Simulation summary

Compound	Symmetry	Functional	TDDFT absorption depth at 30.4 nm [nm]	TDDFT absorption depth at 58.4 nm [nm]	Reflectivity at 30.4 nm (TDDFT) [%]	Reflectivity at 58.4 nm (TDDFT) [%]	α⁻¹(30.4 nm)/α⁻¹(58.4 nm)
BeS2	Pa-3	r²SCAN	302.7	11.6	0.51	27.4	26.2